Computed values

Ba2As2Se5 (Ima2, #46) by r²SCAN+rVV10 => average Bader charge of Ba 1.49 e, average Bader charge of As 0.50 e, average Bader charge of Se -0.79 e
YV2Ga4 (I4/mmm) by r2SCAN => average Bader charge of Y 1.57 e, average Bader charge of V 0.66 e, average Bader charge of Ga -0.72 e